Crystal & Symmetry & Theory & Result \\
\hline
Ca6Ni2Ag & Immm & DFT-r2SCAN & mean Bader basin volume V_Bader of Ca 18.8 Å^3; mean Bader basin volume V_Bader of Ni 36.0 Å^3; mean Bader basin volume V_Bader of Ag 54.0 Å^3 \\
tetragonal YRu2IrB & P4/mmm, tetragonal & DFT-r2SCAN & mean Bader basin volume V_Bader of Y 12.9 Å^3; mean Bader basin volume V_Bader of Ru 17.0 Å^3; mean Bader basin volume V_Bader of Ir 19.6 Å^3; mean Bader basin volume V_Bader of B 6.5 Å^3 \\
monoclinic Sr2CaAl2Sb4 & C2/m, monoclinic & r2SCAN+rVV10 & mean Bader basin volume V_Bader of Sr 21.6 Å^3; mean Bader basin volume V_Bader of Ca 14.6 Å^3; mean Bader basin volume V_Bader of Al 11.1 Å^3; mean Bader basin volume V_Bader of Sb 47.9 Å^3 \\
monoclinic Ba3AuSi2 & P2_1/c, monoclinic & DFT-r2SCAN & mean Bader basin volume V_Bader of Ba 32.3 Å^3; mean Bader basin volume V_Bader of Au 36.3 Å^3; mean Bader basin volume V_Bader of Si 32.8 Å^3 \\
CsAc2PtO5 & P4/mbm & DFT-r2SCAN & mean Bader basin volume V_Bader of Cs 29.2 Å^3; mean Bader basin volume V_Bader of Pt 19.5 Å^3; mean Bader basin volume V_Bader of Ac 20.9 Å^3; mean Bader basin volume V_Bader of O 13.7 Å^3 \\
monoclinic V2NiSi2 & C2/m, monoclinic & DFT-r2SCAN & mean Bader basin volume V_Bader of V 10.7 Å^3; mean Bader basin volume V_Bader of Ni 13.3 Å^3; mean Bader basin volume V_Bader of Si 14.5 Å^3 \\
TiZn2 Laves phase & - & DFT-r2SCAN & mean Bader basin volume V_Bader of Ti 12.8 Å^3; mean Bader basin volume V_Bader of Zn 15.8 Å^3 \\
tetragonal Zr2PdZn & P4/mmm, tetragonal & DFT-r2SCAN & mean Bader basin volume V_Bader of Zr 15.7 Å^3; mean Bader basin volume V_Bader of Pd 23.5 Å^3; mean Bader basin volume V_Bader of Zn 19.1 Å^3 \\
tetragonal CaIr4In2Sn4 & I-42m, tetragonal & DFT-r2SCAN & mean Bader basin volume V_Bader of Ca 14.7 Å^3; mean Bader basin volume V_Bader of Ir 23.5 Å^3; mean Bader basin volume V_Bader of In 19.8 Å^3; mean Bader basin volume V_Bader of Sn 22.0 Å^3 \\
La2Co2GaC & Immm & DFT-r2SCAN & mean Bader basin volume V_Bader of La 22.9 Å^3; mean Bader basin volume V_Bader of Co 16.4 Å^3; mean Bader basin volume V_Bader of Ga 21.5 Å^3; mean Bader basin volume V_Bader of C 13.3 Å^3 \\
FeCoSb6 & C2/m & DFT-r2SCAN & mean Bader basin volume V_Bader of Fe 13.5 Å^3; mean Bader basin volume V_Bader of Co 13.8 Å^3; mean Bader basin volume V_Bader of Sb 26.9 Å^3 \\
triclinic CdC2O4·3H2O & P-1, triclinic & r2SCAN+rVV10 & mean Bader basin volume V_Bader of Cd 14.3 Å^3; mean Bader basin volume V_Bader of H 1.9 Å^3; mean Bader basin volume V_Bader of C 4.7 Å^3; mean Bader basin volume V_Bader of O 16.3 Å^3 \\
orthorhombic Sc5Ni2In4 & Pbam, orthorhombic & DFT-r2SCAN & mean Bader basin volume V_Bader of Sc 12.3 Å^3; mean Bader basin volume V_Bader of Ni 20.7 Å^3; mean Bader basin volume V_Bader of In 28.6 Å^3 \\
KCr(SeO4)2 & C2/m & DFT-r2SCAN & mean Bader basin volume V_Bader of K 20.1 Å^3; mean Bader basin volume V_Bader of Cr 7.7 Å^3; mean Bader basin volume V_Bader of Se 8.4 Å^3; mean Bader basin volume V_Bader of O 15.8 Å^3 \\
tetragonal Sc5As4S & I4/m, tetragonal & DFT-r2SCAN & mean Bader basin volume V_Bader of Sc 11.0 Å^3; mean Bader basin volume V_Bader of As 29.6 Å^3; mean Bader basin volume V_Bader of S 26.4 Å^3 \\
tetragonal Ca3Cu2O4Cl2 & I4/mmm, tetragonal & r2SCAN+U & mean Bader basin volume V_Bader of Ca 12.0 Å^3; mean Bader basin volume V_Bader of Cu 10.0 Å^3; mean Bader basin volume V_Bader of O 12.2 Å^3; mean Bader basin volume V_Bader of Cl 27.3 Å^3 \\